First-principles data

crystal, symmetry, functional, remark, result
Al₆AsN₅, "P31m, no. 157", GGA-PBEsol, -, average ε∞ 5.884; αV/3 (300 K) 3.831 ppm/°C; mode-averaged Grüneisen parameter at T = 300 K 0.811; heat capacity Cp at 300 K 204.8 J/(mol K); third-law entropy at 298.15 K 163.9 J/(mol K); direction-averaged n(0) 2.426
ordered Na₂Se₀.₂₅S₀.₇₅, "Pm3̄m, no. 221", GGA-PBEsol, -, average ε∞ 3.659; αV/3 (300 K) 25.21 ppm/°C; mode-averaged Grüneisen parameter at T = 300 K 1.321; heat capacity Cp at 300 K 72.93 J/(mol K); third-law entropy at 298.15 K 99.03 J/(mol K); direction-averaged n(0) 1.913
Sr₄H₅F₃, "P4̄3m, no. 215", GGA-PBEsol, -, average ε∞ 3.078; αV/3 (300 K) 15.73 ppm/°C; mode-averaged Grüneisen parameter at T = 300 K 1.358; heat capacity Cp at 300 K 206.8 J/(mol K); third-law entropy at 298.15 K 244.3 J/(mol K); direction-averaged n(0) 1.754
K2Li2SeS, Imma, GGA-PBEsol, -, average ε∞ 3.936; αV/3 (300 K) 27.67 ppm/°C; mode-averaged Grüneisen parameter at T = 300 K 1.358; heat capacity Cp at 300 K 141.78 J/(mol K); third-law entropy at 298.15 K 189.54 J/(mol K); direction-averaged n(0) 1.984
Mg3BeSe4, P-43m, LDA, -, average ε∞ 5.157; αV/3 (300 K) 5.596 ppm/°C; mode-averaged Grüneisen parameter at T = 300 K 0.604; heat capacity Cp at 300 K 178.72 J/(mol K); third-law entropy at 298.15 K 239.60 J/(mol K); direction-averaged n(0) 2.271
Cu₃ScIn₂O₆, "C2/m, no. 12", GGA-PBEsol, doubtful: it relaxed to a cell whose proportions differ from the given one's by over 8%, average ε∞ 5.645; αV/3 (300 K) 2.610 ppm/°C; mode-averaged Grüneisen parameter at T = 300 K 0.401; heat capacity Cp at 300 K 241.8 J/(mol K); third-law entropy at 298.15 K 289.8 J/(mol K); direction-averaged n(0) 2.376
CuAg2Al3O6, C2/m, GGA-PBEsol, -, average ε∞ 5.861; αV/3 (300 K) 7.168 ppm/°C; mode-averaged Grüneisen parameter at T = 300 K 1.274; heat capacity Cp at 300 K 220.2 J/(mol K); third-law entropy at 298.15 K 208.9 J/(mol K); direction-averaged n(0) 2.421
SrCd₂C₃N₆, "C2/m, no. 12", GGA-PBEsol, -, average ε∞ 4.127; αV/3 (300 K) 9.948 ppm/°C; mode-averaged Grüneisen parameter at T = 300 K 1.114; heat capacity Cp at 300 K 212.4 J/(mol K); third-law entropy at 298.15 K 258.4 J/(mol K); direction-averaged n(0) 2.031
ordered In₀.₇₅Ga₀.₂₅S, "Pm, no. 6", GGA-PBEsol, -, average ε∞ 10.18; αV/3 (300 K) 4.599 ppm/°C; mode-averaged Grüneisen parameter at T = 300 K 0.203; heat capacity Cp at 300 K 46.26 J/(mol K); third-law entropy at 298.15 K 68.12 J/(mol K); direction-averaged n(0) 3.191
CaCdV2O7, C2, GGA-PBEsol, -, average ε∞ 4.238; αV/3 (300 K) 3.448 ppm/°C; mode-averaged Grüneisen parameter at T = 300 K 0.386; heat capacity Cp at 300 K 208.6 J/(mol K); third-law entropy at 298.15 K 242.4 J/(mol K); direction-averaged n(0) 2.059
AgBS₂, "I4̄2d, no. 122", GGA-PBEsol, -, average ε∞ 8.007; αV/3 (300 K) 6.135 ppm/°C; mode-averaged Grüneisen parameter at T = 300 K 0.895; heat capacity Cp at 300 K 80.84 J/(mol K); third-law entropy at 298.15 K 101.76 J/(mol K); direction-averaged n(0) 2.830
ordered Sr₁.₅Ca₀.₅NBr, "Pm, no. 6", GGA-PBEsol, -, average ε∞ 5.135; αV/3 (300 K) 16.70 ppm/°C; mode-averaged Grüneisen parameter at T = 300 K 1.553; heat capacity Cp at 300 K 94.92 J/(mol K); third-law entropy at 298.15 K 136.32 J/(mol K); direction-averaged n(0) 2.266
Mg₄AsPN₆, "Cm, no. 8", GGA-PBEsol, -, average ε∞ 4.509; αV/3 (300 K) 4.401 ppm/°C; mode-averaged Grüneisen parameter at T = 300 K 0.776; heat capacity Cp at 300 K 201.5 J/(mol K); third-law entropy at 298.15 K 162.8 J/(mol K); direction-averaged n(0) 2.123
ordered Ba₀.₅Sr₀.₅Cu₂O₂, "I4̄m2, no. 119", GGA-PBEsol, -, average ε∞ 6.171; αV/3 (300 K) 14.51 ppm/°C; linear thermal expansion coefficient perpendicular to the c axis at 300 K 34.77 ppm/°C; c-axis coefficient of thermal expansion (CTE) at 300 K -25.99 ppm/°C; mode-averaged Grüneisen parameter at T = 300 K 1.378; heat capacity Cp at 300 K 108.85 J/(mol K)